DFT results

Sc2Fe3Al (P63/mmc); r²SCAN; noncollinear (NCL) energy gain ΔE vs. the lowest collinear (CL) state 0.0 meV per magnetic atom; frozen-geometry noncollinear (NCL) energy gain 0.0 meV per magnetic atom; energy lowering from the most stable planar or collinear to a non-coplanar spin structure 0.0 meV per magnetic atom; stabilisation energy of the lowest-energy order found (collinear or non-collinear) with respect to the candidate's own magnetic order 0.0 meV per magnetic atom; net magnetisation per magnetic atom with non-collinear spins allowed 0.00 μB; net magnetization μ₀M with unconstrained spin directions 0.00 T
film of magnesium oxide (100) on strontium yttrium oxide (100); r2SCAN+rVV10 with HSE06 band edges; valence-band offset (MgO minus SrY₂O₄) -0.57 eV; conduction-band offset (MgO minus SrY₂O₄) 0.82 eV